DFT results

Q: What does r2SCAN give for the calcium manganese germanide CaMn$_2$Ge$_2$ in I4/mmm?
A: The worst-axis ρ$_{0λ}$ is 73.2 ×10⁻¹⁶ Ω m².

Q: What does r2SCAN give for intermetallic Zr$_2$RhZn in P4/mmm?
A: The worst-axis ρ$_{0λ}$ is 12.5 ×10⁻¹⁶ Ω m².

Task: estimate the r2SCAN result for intermetallic PdPtAuZn in P4mm.
Answer: worst-axis ρ$_{0λ}$ 10.9 ×10⁻¹⁶ Ω m²

Task: estimate the r2SCAN result for Mo2N in Pmmn.
Answer: worst-axis ρ$_{0λ}$ 27.2 ×10⁻¹⁶ Ω m²

Q: What does r2SCAN give for intermetallic Ta$_2$Mn$_3$Ir in R$\bar{3}$m?
A: The worst-axis ρ$_{0λ}$ is 27.0 ×10⁻¹⁶ Ω m².

Q: What does r2SCAN give for Hf2TiNiPd3As4 in Pm?
A: The worst-axis ρ$_{0λ}$ is 381 ×10⁻¹⁶ Ω m².

Q: What does r2SCAN give for the vanadium gallium nitride V$_6$Ga$_2$N in I4/mmm?
A: The worst-axis ρ$_{0λ}$ is 26.6 ×10⁻¹⁶ Ω m².

Task: estimate the r2SCAN result for intermetallic Sr$_2$MgAu$_4$Ga$_3$ in P$\bar{4}$m2.
Answer: worst-axis ρ$_{0λ}$ 22.5 ×10⁻¹⁶ Ω m²

Q: What does r2SCAN give for intermetallic ZrPtAl$_5$ in P4/mmm?
A: The worst-axis ρ$_{0λ}$ is 31.3 ×10⁻¹⁶ Ω m².

Q: What does r2SCAN give for intermetallic BaAg$_8$Al$_4$ in I4/mmm?
A: The worst-axis ρ$_{0λ}$ is 17.5 ×10⁻¹⁶ Ω m².

Q: What does r2SCAN give for intermetallic Pd$_3$Ag in Imm2?
A: The worst-axis ρ$_{0λ}$ is 11.4 ×10⁻¹⁶ Ω m² and the transport spin polarization P$_t$ is 10 %.

Q: What does r2SCAN give for V4Ga2N in I41/amd?
A: The worst-axis ρ$_{0λ}$ is 49.1 ×10⁻¹⁶ Ω m² and the transport spin polarization P$_t$ is -4 %.

Task: estimate the r2SCAN result for Y2Ni2Al3 in C2/m.
Answer: worst-axis ρ$_{0λ}$ 21.8 ×10⁻¹⁶ Ω m² and transport spin polarization P$_t$ 6 %

Task: estimate the r2SCAN result for LuIn2Sn in P4/mmm.
Answer: worst-axis ρ$_{0λ}$ 11.8 ×10⁻¹⁶ Ω m²

Q: What does r2SCAN give for intermetallic CuZn$_8$ in I4/mmm?
A: The worst-axis ρ$_{0λ}$ is 7.58 ×10⁻¹⁶ Ω m².

Task: estimate the r2SCAN result for Hf4TaRu5 in P4/mmm.
Answer: worst-axis ρ$_{0λ}$ 31.9 ×10⁻¹⁶ Ω m²

Task: estimate the r2SCAN result for intermetallic ZrNb$_2$W in P4/mmm.
Answer: worst-axis ρ$_{0λ}$ 9.77 ×10⁻¹⁶ Ω m²

Q: What does r2SCAN give for intermetallic La$_5$Sn$_{13}$ in Immm?
A: The worst-axis ρ$_{0λ}$ is 111 ×10⁻¹⁶ Ω m².

Task: estimate the r2SCAN result for ordered Ta$_{0.5}$Nb$_{0.5}$Mo$_2$ in Cmmm.
Answer: worst-axis ρ$_{0λ}$ 10.6 ×10⁻¹⁶ Ω m²

Q: What does r2SCAN give for intermetallic Mn$_2$Pd$_3$Ag in P4/mmm?
A: The worst-axis ρ$_{0λ}$ is 36.9 ×10⁻¹⁶ Ω m².

Q: What does r2SCAN give for the lutetium platinum aluminum silicide Lu$_3$PtAl$_3$Si$_2$ in P$\bar{6}$2m?
A: The worst-axis ρ$_{0λ}$ is 24.8 ×10⁻¹⁶ Ω m².

Q: What does r2SCAN give for Pd8Bi2Sb in C2/m?
A: The worst-axis ρ$_{0λ}$ is 20.7 ×10⁻¹⁶ Ω m².

Q: What does r2SCAN give for monoclinic BiIrSr₄ in No. 15?
A: The worst-axis ρ$_{0λ}$ is 90.1 ×10⁻¹⁶ Ω m².

Q: What does r2SCAN give for intermetallic SrAg$_5$In$_7$ in Imm2?
A: The worst-axis ρ$_{0λ}$ is 19.8 ×10⁻¹⁶ Ω m².